compound & symmetry & functional & result \\
\hline
Sc5Mg2Pd2Au & P4/mbm, #127 & r2SCAN & energy above hull (E_hull) 43 meV/atom; cohesive energy per atom 4.08 eV per atom; DOS(EF) 0.57 per eV per atom; band value of the electronic specific heat coefficient 13.3 mJ/(mol K²); density 5.30 g/cc; E_form (SOC) -0.569 eV per atom \\
Eu3Os4Ge13 & Pm-3n, #223 & r2SCAN & energy above hull (E_hull) 68 meV/atom; cohesive energy per atom 4.71 eV per atom; DOS(EF) 0.50 per eV per atom; band value of the electronic specific heat coefficient 23.6 mJ/(mol K²); density 9.45 g/cc; E_form (SOC) -0.240 eV per atom \\
ZrTi2Ni4As4 & Pm, #6 & r2SCAN & energy above hull (E_hull) 25 meV/atom; cohesive energy per atom 4.89 eV per atom; DOS(EF) 0.20 per eV per atom; band value of the electronic specific heat coefficient 5.2 mJ/(mol K²); density 7.26 g/cc \\
La2HfRh4As3 & P-4m2, #115 & r2SCAN & energy above hull (E_hull) 138 meV/atom; cohesive energy per atom 5.53 eV per atom; DOS(EF) 0.56 per eV per atom; band value of the electronic specific heat coefficient 13.3 mJ/(mol K²); density 9.50 g/cc; E_form (SOC) -1.066 eV per atom \\
WCrIr2 & I4/mmm, #139 & r2SCAN & energy above hull (E_hull) 34 meV/atom; cohesive energy per atom 6.67 eV per atom; DOS(EF) 0.61 per eV per atom; band value of the electronic specific heat coefficient 5.76 mJ/(mol K²); density 18.16 g/cc; E_form (SOC) -0.238 eV per atom \\
PdTe2Se2 & C2/m & r²SCAN+rVV10 & energy above hull (E_hull) 76 meV/atom; cohesive energy per atom 3.11 eV per atom; DOS(EF) 0.37 per eV per atom; band value of the electronic specific heat coefficient 4.40 mJ/(mol K²); density 6.34 g/cc; E_form (SOC) -0.133 eV per atom \\
Y6Sb2As3Te & C2/m, #12 & r²SCAN+rVV10 & energy above hull (E_hull) 9 meV/atom; cohesive energy per atom 5.29 eV per atom; DOS(EF) 0.18 per eV per atom; band value of the electronic specific heat coefficient 5.2 mJ/(mol K²); density 5.83 g/cc; E_form (SOC) -1.674 eV per atom \\
Pd6Sn2S & P-62m, #189 & r2SCAN & energy above hull (E_hull) 96 meV/atom; cohesive energy per atom 4.19 eV per atom; DOS(EF) 0.30 per eV per atom; band value of the electronic specific heat coefficient 6.30 mJ/(mol K²); density 10.3 g/cc; E_form (SOC) -0.400 eV per atom \\
Y5PS4 & I4/m, #87 & r2SCAN & energy above hull (E_hull) 1 meV/atom; cohesive energy per atom 5.81 eV per atom; DOS(EF) 0.43 per eV per atom; band value of the electronic specific heat coefficient 10.1 mJ/(mol K²); density 4.67 g/cc \\
LaMnIrSi2 & I-4m2, #119 & r2SCAN & energy above hull (E_hull) 0.0 meV/atom; cohesive energy per atom 5.62 eV per atom; DOS(EF) 0.35 per eV per atom; band value of the electronic specific heat coefficient 4.10 mJ/(mol K²); density 8.30 g/cc; E_form (SOC) -0.894 eV per atom \\
Sc2HfPt3 & Immm & r2SCAN & energy above hull (E_hull) 9 meV/atom; cohesive energy per atom 6.52 eV per atom; DOS(EF) 0.51 per eV per atom; band value of the electronic specific heat coefficient 7.20 mJ/(mol K²); density 12.71 g/cc; E_form (SOC) -1.263 eV per atom \\
Y3Ru2Ga & P4/mmm, #123 & r2SCAN & energy above hull (E_hull) 36 meV/atom; cohesive energy per atom 5.09 eV per atom; DOS(EF) 0.52 per eV per atom; band value of the electronic specific heat coefficient 7.44 mJ/(mol K²); density 7.21 g/cc \\
ZrRh4Zn3 & R-3m, #166 & r2SCAN & energy above hull (E_hull) 20 meV/atom; cohesive energy per atom 4.64 eV per atom; DOS(EF) 0.43 per eV per atom; band value of the electronic specific heat coefficient 8.00 mJ/(mol K²); density 10.13 g/cc \\
ScFe3Co8Ga4 & R-3m, #166 & r2SCAN & energy above hull (E_hull) 35 meV/atom; cohesive energy per atom 4.45 eV per atom; DOS(EF) 0.42 per eV per atom; band value of the electronic specific heat coefficient 15.8 mJ/(mol K²); density 8.46 g/cc \\
MgPd7As2Te2 & I4/mmm, #139 & r2SCAN & energy above hull (E_hull) 74 meV/atom; cohesive energy per atom 3.81 eV per atom; DOS(EF) 0.41 per eV per atom; band value of the electronic specific heat coefficient 11.6 mJ/(mol K²); density 8.53 g/cc; E_form (SOC) -0.415 eV per atom \\
SrNi4B4 & P42/n & r2SCAN & energy above hull (E_hull) 112 meV/atom; cohesive energy per atom 5.30 eV per atom; DOS(EF) 0.39 per eV per atom; band value of the electronic specific heat coefficient 8.28 mJ/(mol K²); density 6.23 g/cc \\
Ca2Rh4Sn3 & Cmce & r2SCAN & energy above hull (E_hull) 1 meV/atom; cohesive energy per atom 4.62 eV per atom; DOS(EF) 0.39 per eV per atom; band value of the electronic specific heat coefficient 8.37 mJ/(mol K²); density 7.96 g/cc; E_form (SOC) -0.647 eV per atom \\
RhPd6Zn5 & Cmmm, #65 & r2SCAN & energy above hull (E_hull) 63 meV/atom; cohesive energy per atom 3.58 eV per atom; DOS(EF) 0.42 per eV per atom; band value of the electronic specific heat coefficient 12.0 mJ/(mol K²); density 10.49 g/cc \\
HfZr2Ni2Pd2As4 & Pm, #6 & r2SCAN & energy above hull (E_hull) 17 meV/atom; cohesive energy per atom 5.12 eV per atom; DOS(EF) 0.13 per eV per atom; band value of the electronic specific heat coefficient 3.4 mJ/(mol K²); density 8.76 g/cc; E_form (SOC) -0.873 eV per atom \\
EuInN & P4/nmm, #129 & r2SCAN & energy above hull (E_hull) 0.0 meV/atom; cohesive energy per atom 3.91 eV per atom; DOS(EF) 0.78 per eV per atom; band value of the electronic specific heat coefficient 5.49 mJ/(mol K²); density 8.09 g/cc \\
CoGaGe & P4/nmm, #129 & r2SCAN & energy above hull (E_hull) 0.0 meV/atom; cohesive energy per atom 3.95 eV per atom; DOS(EF) 0.30 per eV per atom; band value of the electronic specific heat coefficient 2.10 mJ/(mol K²); density 7.85 g/cc \\
WOs3 & P63/mmc & r2SCAN & energy above hull (E_hull) 0.0 meV/atom; cohesive energy per atom 8.13 eV per atom; DOS(EF) 0.79 per eV per atom; band value of the electronic specific heat coefficient 7.48 mJ/(mol K²); density 21.68 g/cc; E_form (SOC) -0.058 eV per atom \\
Sr3Pd3Sb & Cmcm, #63 & r2SCAN & energy above hull (E_hull) 121 meV/atom; cohesive energy per atom 3.64 eV per atom; DOS(EF) 0.62 per eV per atom; band value of the electronic specific heat coefficient 10.22 mJ/(mol K²); density 6.39 g/cc; E_form (SOC) -0.750 eV per atom \\
NbNi15Cu4 & P4/mmm, #123 & r2SCAN & energy above hull (E_hull) 47 meV/atom; cohesive energy per atom 4.60 eV per atom; DOS(EF) 0.74 per eV per atom; band value of the electronic specific heat coefficient 35.0 mJ/(mol K²); density 9.29 g/cc \\
B2 VFe & - & r2SCAN & energy above hull (E_hull) 55 meV/atom; cohesive energy per atom 4.72 eV per atom; DOS(EF) 0.81 per eV per atom; band value of the electronic specific heat coefficient 3.84 mJ/(mol K²); density 7.01 g/cc \\
Y6MgS8 & Fm-3m, #225 & r2SCAN & energy above hull (E_hull) 0.0 meV/atom; cohesive energy per atom 5.60 eV per atom; DOS(EF) 0.27 per eV per atom; band value of the electronic specific heat coefficient 9.4 mJ/(mol K²); density 4.07 g/cc \\
Ti5CoNi4 & P4/mmm, #123 & r2SCAN & energy above hull (E_hull) 55 meV/atom; cohesive energy per atom 5.02 eV per atom; DOS(EF) 0.87 per eV per atom; band value of the electronic specific heat coefficient 20.6 mJ/(mol K²); density 6.59 g/cc \\
CsFeNpS3 & Cmcm, #63 & r²SCAN+rVV10 & energy above hull (E_hull) 11 meV/atom; cohesive energy per atom 4.81 eV per atom; DOS(EF) 0.37 per eV per atom; band value of the electronic specific heat coefficient 5.16 mJ/(mol K²); density 5.38 g/cc; E_form (SOC) -1.498 eV per atom \\
Zr2CSe & R-3m & r2SCAN & energy above hull (E_hull) 71 meV/atom; cohesive energy per atom 6.70 eV per atom; DOS(EF) 0.26 per eV per atom; band value of the electronic specific heat coefficient 2.44 mJ/(mol K²); density 6.80 g/cc \\
Ru5ZnSi4 & P4/mmm, #123 & r2SCAN & energy above hull (E_hull) 5 meV/atom; cohesive energy per atom 5.74 eV per atom; DOS(EF) 0.31 per eV per atom; band value of the electronic specific heat coefficient 7.3 mJ/(mol K²); density 9.03 g/cc \\
ScWB4 & P6/mmm, #191 & r2SCAN & energy above hull (E_hull) 98 meV/atom; cohesive energy per atom 6.76 eV per atom; DOS(EF) 0.26 per eV per atom; band value of the electronic specific heat coefficient 3.72 mJ/(mol K²); density 8.21 g/cc; E_form (SOC) -0.622 eV per atom \\
YAu4In3 & R-3m & r2SCAN & energy above hull (E_hull) 91 meV/atom; cohesive energy per atom 3.58 eV per atom; DOS(EF) 0.40 per eV per atom; band value of the electronic specific heat coefficient 7.60 mJ/(mol K²); density 12 g/cc; E_form (SOC) -0.454 eV per atom \\